First-principles data

CaNb2O6(010) with a Cu(110) overlayer, coincidence cell 2 was studied in r2SCAN+rVV10 (remark: this method failed a lab check: work of separation), where its work of separation equals 1.06 J/m2.

Sr2NBr(10-14) with an InGaAs2(100) [zincblende (110)] overlayer, coincidence cell 2 was studied in r2SCAN+rVV10, where its work of separation equals 0.763 J/m2, its minimum distance across the interface d_min equals 2.23 angstrom and its interface dipole potential equals 2.02 eV.

Within r2SCAN+rVV10, C2/m SrBi2O4(100) on F-43m BeS(110) is found to have a work of separation of 0.45 J/m2, a minimum distance across the interface d_min of 1.56 angstrom and an interface dipole potential of -2.43 eV.

Within r2SCAN+rVV10, In(101) on Li3PO4(110) (lithiophosphate structure) (remark: this method failed a lab check: a work of adhesion's change between two substrates) is found to have a work of separation of 0.320 J/m2, an adhesion work (no more than twice the surface energy of the metal) of 0.322 J/m2 and an equilibrium wetting angle θ_eq of 112 deg.

Within r2SCAN+rVV10, ZnTe(110) with a BaMg2P2(0001) overlayer, coincidence cell 4 is found to have a work of separation of 0.448 J/m2, a minimum distance across the interface d_min of 2.31 angstrom and an interface dipole potential of -0.958 eV.

Within r2SCAN+rVV10, ZrPtGe(001) with a HfRu(111) overlayer is found to have a work of separation of 4.25 J/m2, a minimum distance across the interface d_min of 2.49 angstrom and an interfacial contact potential of -0.34 eV.

Ta3N5(110) with a LaN(100) overlayer was studied in r2SCAN+rVV10, where its work of separation equals 1.63 J/m2, its minimum distance across the interface d_min equals 2.02 angstrom and its interface dipole potential equals -2.64 eV.

Pnma SnSe(100) on I4/mcm TlInSe2(100) was studied in r2SCAN+rVV10, where its work of separation equals 0.268 J/m2, its minimum distance across the interface d_min equals 3.37 angstrom and its interface dipole potential equals -0.162 eV.

Within r2SCAN+rVV10, Co2MnSn(100) with a TiC(100) overlayer is found to have a work of separation of 4.50 J/m2, a minimum distance across the interface d_min of 1.86 angstrom and an interfacial contact potential of 0.28 eV.

Within r2SCAN+rVV10, Fm-3m Rb2Te(111) on I-42d CuInSe2(103), fit 2 is found to have a work of separation of 0.450 J/m2, a minimum distance across the interface d_min of 2.81 angstrom and an interface dipole potential of -2.43 eV.

Within r2SCAN+rVV10, trigonal La2O3(0001) with a K2Se(111) overlayer is found to have a work of separation of 0.258 J/m2, a minimum distance across the interface d_min of 2.69 angstrom and an interface dipole potential of -1.08 eV.

SnWO4(010) with a MoP(0001) overlayer was studied in r2SCAN+rVV10 (remark: this method failed a lab check: work of separation), where its work of separation equals 1.57 J/m2.

Within r2SCAN+rVV10, HoRh(110) with a Co2FeAl(110) overlayer is found to have a work of separation of 3.22 J/m2, a minimum distance across the interface d_min of 2.61 angstrom and an interfacial contact potential of 1.03 eV.

RbYS2(10-14) with a Pt(111) overlayer was studied in r2SCAN+rVV10 (remark: this method failed a lab check: work of separation), where its work of separation equals 1.38 J/m2.

Within r2SCAN+rVV10, YOF(0001) with a Nd2O3(0001) overlayer is found to have a work of separation of 1.52 J/m2, a minimum distance across the interface d_min of 2.36 angstrom and an interface dipole potential of -0.905 eV.

Within r2SCAN+rVV10, MnPd(001) with a Pt(100) overlayer is found to have a work of separation of 6.13 J/m2, a minimum distance across the interface d_min of 2.64 angstrom and an interfacial contact potential of 1.36 eV.

Within r2SCAN+rVV10, hexagonal C(0001) with a Ni3Ge(111) overlayer is found to have a work of separation of 0.48 J/m2, a minimum distance across the interface d_min of 3.31 angstrom and an interfacial contact potential of 0.79 eV.

Fm-3m Al(100) on Pm-3m ScPd3(100), fit 2 was studied in r2SCAN+rVV10, where its work of separation equals 5.06 J/m2, its minimum distance across the interface d_min equals 2.56 angstrom and its interfacial contact potential equals -0.558 eV.

Within r2SCAN+rVV10, Cu2SnS3(010) with an AuZn(110) overlayer (remark: this method failed a lab check: work of separation) is found to have a work of separation of 1.27 J/m2.

GaTe(20-1) with a W2B(211) overlayer was studied in r2SCAN+rVV10 (remark: this method failed a lab check: work of separation), where its work of separation equals 1.17 J/m2.

Within r2SCAN+rVV10, MoSe2(0001) with an InP(110) overlayer is found to have a work of separation of 0.273 J/m2, a minimum distance across the interface d_min of 3.36 angstrom and an interface dipole potential of 0.0470 eV.

a NiAl(110)/VB(101) stack was studied in r2SCAN+rVV10, where its work of separation equals 3.45 J/m2, its adhesion work (no more than twice the surface energy of the metal) equals 3.45 J/m2, its equilibrium wetting angle θ_eq equals 43 deg and its interfacial distance equals 1.69 angstrom.

Within r2SCAN+rVV10, I-42m Zr3GeO8(001) on Fm-3m ScN(100) is found to have a work of separation of 1.56 J/m2, a minimum distance across the interface d_min of 2.03 angstrom and an interface dipole potential of 1.62 eV.

Within r2SCAN+rVV10, Li3N(10-10) with a t-HfO2(100) overlayer is found to have a work of separation of 1.81 J/m2, a minimum distance across the interface d_min of 1.72 angstrom and an interface dipole potential of 1.42 eV.